[AMSET without the carriers' screening of phonons (r²SCAN's bands fitted to HSE06's, with spin-orbit coupling)] SnCa3Te4 (space group No. 166), temperature: 600, bands: hse06, carriers: holes, doping: 19: thermoelectric power from AMSET for 10¹⁹ holes/cm³ at 600 K = 314 μV K⁻¹, maximum p-type power factor at 600 K from AMSET = 2.3 μW/(cm K²), AMSET best-axis power factor S²σ at optimal hole doping at 600 K = 4.0 μW/(cm K²), AMSET p-type PF_best/PF_worst at 600 K and the optimal doping for the best axis = 295.9, dimensionless figure of merit at 600 K, optimized over hole concentration, for an assumed phonon thermal conductivity = 0.11
[AMSET without the carriers' screening of phonons (r²SCAN's bands fitted to HSE06's, with spin-orbit coupling)] Bi2Nb3Te5 (space group R3m): thermoelectric power from AMSET for 10¹⁹ holes/cm³ at 600 K = 488 μV K⁻¹, 1/τ_POP (holes, pure crystal, 600 K) = 20.9 per ps, relative contribution of polar optical phonons to hole scattering in the pure crystal at 600 K = 83 %, AMSET electrical conductivity at 600 K for a hole concentration of 10¹⁹ cm⁻³ = 58 S/cm